First-principles data

compound	space group	functional	result
TaO	Pm-3m	r²SCAN	ħω_p 5.4 eV; root-mean-square Fermi velocity 0.72 ×10⁶ m/s; ħω_ln 20 meV; coupling-weighted RMS phonon energy 27 meV; product λ⟨ω²⟩ of electron-phonon coupling strength and mean-square phonon energy 370 meV²; phonon energy at which the cumulative electron-phonon coupling λ(ω) reaches half its total 17 meV
Ti₃Al₂O	No. 213	r²SCAN	ħω_p 1.6 eV; root-mean-square Fermi velocity 0.17 ×10⁶ m/s; ħω_ln 31 meV; coupling-weighted RMS phonon energy 34 meV; product λ⟨ω²⟩ of electron-phonon coupling strength and mean-square phonon energy 380 meV²; phonon energy at which the cumulative electron-phonon coupling λ(ω) reaches half its total 30 meV
anti-CdI2-type Ti₂O	-	r²SCAN	ħω_p 3.8 eV; root-mean-square Fermi velocity 0.47 ×10⁶ m/s; ħω_ln 33 meV; coupling-weighted RMS phonon energy 37 meV; product λ⟨ω²⟩ of electron-phonon coupling strength and mean-square phonon energy 340 meV²; phonon energy at which the cumulative electron-phonon coupling λ(ω) reaches half its total 34 meV
BaSr₂Al₂Sn₂	No. 71	r²SCAN	ħω_p 2.2 eV; root-mean-square Fermi velocity 0.45 ×10⁶ m/s; spin-summed density of states at the Fermi energy 0.31 per eV per atom; total e–ph coupling constant 0.33; electron-phonon coupling parameter for transport 0.35; energy below which phonons contribute 50% of the transport coupling constant λtr 14 meV
Hf2V3Ir	R-3m	PBEsol + SOC	plasma frequency along the a axis 3.0 eV; c-axis plasma frequency 3.3 eV
Hf₂S	No. 194	r²SCAN	ħω_p 3.0 eV; root-mean-square Fermi velocity 0.41 ×10⁶ m/s; ħω_ln 15 meV; coupling-weighted RMS phonon energy 19 meV; product λ⟨ω²⟩ of electron-phonon coupling strength and mean-square phonon energy 110 meV²; phonon energy at which the cumulative electron-phonon coupling λ(ω) reaches half its total 14 meV
BaRh2P2	I4/mmm	r²SCAN	ħω_p 4.3 eV; root-mean-square Fermi velocity 0.47 ×10⁶ m/s; spin-summed density of states at the Fermi energy 0.63 per eV per atom; total e–ph coupling constant 0.54; electron-phonon coupling parameter for transport 0.59; energy below which phonons contribute 50% of the transport coupling constant λtr 18 meV
Sc₅Ge₃	No. 193	r²SCAN	ħω_p 1.7 eV; root-mean-square Fermi velocity 0.20 ×10⁶ m/s; ħω_ln 20 meV; coupling-weighted RMS phonon energy 24 meV; product λ⟨ω²⟩ of electron-phonon coupling strength and mean-square phonon energy 120 meV²; phonon energy at which the cumulative electron-phonon coupling λ(ω) reaches half its total 22 meV